Calculated properties

With r2SCAN+rVV10, we obtain for C11H12N6O3 [Cc] an E above hull of 293 meV/atom, a cohesive energy of 4.83 eV/atom and a crystallographic density D$_{x}$ of 1.58 g/cm³.

Calculations on ordered Rb$_{0.5}$K$_{0.5}$ZnP [P$\bar{3}$m1] with r2SCAN+rVV10 yield an E above hull of 0.0 meV/atom, a cohesive energy of 2.60 eV/atom and a crystallographic density D$_{x}$ of 3.56 g/cm³.